Zn2Sm in Fd-3m, no. 227 by r2SCAN meta-GGA → volume of the unit cell 465.1 Å³, number of formula units Z 8
Pd9Co2Mn in P4/mmm, no. 123 by HSE03 → unit-cell volume (12 atoms) 177.6 Å³
Pt3Ti2ZrSi3 in P3m1, no. 156 by SCAN+rVV10 → cell volume (9 atoms) 154.6 Å³, volume per atom 17.18 Å³
Hf6CO2 in P-31m, no. 162 by r2SCAN meta-GGA → unit cell volume (Z = 1) 140.0 Å³
bismuth vanadate in P4/nbm, no. 125 by r2SCAN meta-GGA → unit cell volume 151.2 Å³, number of formula units Z 2
Co2MoTi3Si2Ge in Imm2, no. 44 by DFT (PBEsol) → unit-cell volume (36 atoms) 485.6 Å³, volume per atom 13.49 Å³
calcium hexafluorosilicate in Fm-3m, no. 225 by r²SCAN+rVV10 → cell volume 482.2 Å³, number of formula units Z 4
Pr4(SeO3)2(SeO4)F6 in C2/c by r2SCAN meta-GGA → volume of the conventional unit cell (92 atoms) 1322 Å³
KNaGeF6 in F-43m, no. 216 by PET-MAD-S 1.6 (machine-learned potential) → conventional cell volume 530.4 Å³, number of atoms in the cell 36
half-Heusler PtMgSb in F-43m, no. 216 by r2SCAN meta-GGA → unit cell volume 249.2 Å³, number of formula units Z 4, volume per atom 20.77 Å³
InCaF3 in R3m, no. 160 by r2SCAN meta-GGA → conventional cell volume (hexagonal axes) 263.6 Å³, number of formula units Z 3
antifluorite lithium telluride in Fm-3m, no. 225 by r2SCAN meta-GGA → volume of the unit cell 276.4 Å³, number of formula units Z 4